When BaGaZn (Imm2) is calculated with r2SCAN, the cell volume (Z = 4) is 315.6 Å³. We ran PET-OMat-S (machine-learned potential) on half-Heusler CuMgSb and found that its conventional cell volume (12 atoms) is 242.2 Å³. When Cu₃Sn (P6₃/mmc) is calculated with r2SCAN, the cell volume (8 atoms) is 112.3 Å³ and the volume per atom is 14.04 Å³. We ran HSE06 on Ni3P (I-4) and found that its unit-cell volume is 345.6 Å³ and its number of formula units Z is 8. We ran MACE-MPA-0 (machine-learned potential) on bracewellite (CrHO₂) and found that its unit cell volume is 134.3 Å³, its number of atoms in the cell is 16 and its volume per atom is 8.393 Å³. When indium monotelluride (Immm) is calculated with PBEsol+D3, the volume of the unit cell is 231.4 Å³ and the number of formula units Z is 4. We ran r2SCAN on CoCu₃Pd₁₂ (P4/mmm) and found that its unit cell volume is 226.7 Å³, its number of atoms in the cell is 16 and its volume per atom is 14.17 Å³. We ran GFN1-xTB (tight binding) on 2H-gallium arsenide and found that its cell volume (Z = 2) is 96.31 Å³. When CuHfNaS₃ (Cmcm) is calculated with r²SCAN+rVV10, the conventional cell volume is 453.4 Å³, the number of formula units Z is 4 and the volume per atom is 18.89 Å³. We ran PET-OMat-S (machine-learned potential) on Au₄RuSc₅ (P4/mmm) and found that its cell volume is 190.4 Å³, its number of atoms in the cell is 10 and its volume per atom is 19.04 Å³. We ran PBEsol on wurtzite indium phosphide (P6₃mc) and found that its unit cell volume is 101.2 Å³ and its number of atoms in the cell is 4. When BaMnBeAs2 (P4/nmm) is calculated with r²SCAN+rVV10, the cell volume (Z = 2) is 212.1 Å³. When Cl₇SbZn (C2/c) is calculated with r²SCAN+rVV10, the unit-cell volume is 1878 Å³ and the number of atoms in the cell is 72. When FeNiPt₂ (P4/mmm) is calculated with optB86b-vdW, the unit cell volume is 53.91 Å³, the number of atoms in the cell is 4 and the volume per atom is 13.48 Å³. We ran r2SCAN on Be₂Pd₃Y (P6/mmm) and found that its unit cell volume (Z = 1) is 89.52 Å³ and its volume per atom is 14.92 Å³. We ran PBEsol on SnSi2 (Imma) and found that its volume of the unit cell (Z = 4) is 291.2 Å³ and its volume per atom is 24.26 Å³.